DFT results

ZnFeRhO4 (space group Imma); r2SCAN+U; rms displacement along one axis at 0 K (Zn): 0.041 Å; rms displacement along one axis at 0 K (Fe): 0.040 Å; rms displacement along one axis at 0 K (Rh): 0.029 Å; rms displacement along one axis at 0 K (O): 0.051 Å
Fe6Co (space group R-3); r²SCAN; interband ε2 (0.5 eV): 27; interband ε2 (0.75 eV): 20; interband ε2 (1 eV): 20; interband ε2 (1.25 eV): 21; interband ε2 (1.5 eV): 21; interband ε2 (2 eV): 18
InGaZnO4 (space group P2/m), Mg on Zn's site next to Zn on Ga's site, an ordered alloy; PBE0; transition level above valence band (0/-1): 1.00 eV
Ca2Hf7O16 (space group R-3, no. 148), N on the O site, on the 6c site with fractional coordinates (0, 0, 0.43); r2SCAN with HSE06 band edges (remark: further charges may be stable); zero phonon line (electron capture at charge 0): 4.50 eV; relaxation energy (electron capture at charge 0): 1.35 eV; mean phonon energy (electron capture at charge 0): 54 meV; lower bound on the Huang Rhys factor (electron capture at charge 0): 25.0; emission peak if radiative (electron capture at charge 0): 3.15 eV